compound; space group; case; functional; result
PdPtGe; #186; under biaxial strain of -2.4% in the (0001) plane; TM; density of states within about 0.2 eV of the Fermi level 0.305 states/eV per atom
Y5NiAu4; P4/mmm; (101) surface, 3.4 Å film; hybrid DFT (HSE06); density of states within about 0.2 eV of the Fermi level 1.044 states/eV per atom
FePt4(100) surface; #87; 9.2 Å thick layer; DFT (r2SCAN); "density of states within about 0.2 eV of the Fermi level 0.975 states/eV per atom; spin polarisation near the Fermi level -21.53 %; largest spin moment on one atom 3.586 μB"
alpha-TiAu; -; +3.38% [110]/[001] shear strain; r²SCAN+SOC; "density of states within about 0.2 eV of the Fermi level 0.498 states/eV per atom; mean Fermi velocity 4.308 10⁵ m/s; energy relative to the unstrained cell 5.449 meV/atom; shear stress 3.136 GPa"
NbFe4Au; F-43m; -; HISS; "density of states within about 0.2 eV of the Fermi level 0.296 states/eV per atom; spin polarisation near the Fermi level 19.02 %; largest spin moment on one atom 3.145 μB"
WCo3Al2; #123; under biaxial strain of -0.75% in the (001) plane; DFT (PBEsol); "density of states within about 0.2 eV of the Fermi level 0.460 states/eV per atom; energy relative to the unstrained cell 1.672 meV/atom; mean in-plane stress, positive in tension -3.020 GPa"
Zr3VO; #221; -; rSCAN; density of states within about 0.2 eV of the Fermi level 0.714 states/eV per atom
ZrW2Mo5; #139; at the lattice parameters of TaW2Mo5; hybrid DFT (HSE06); density of states within about 0.2 eV of the Fermi level 0.410 states/eV per atom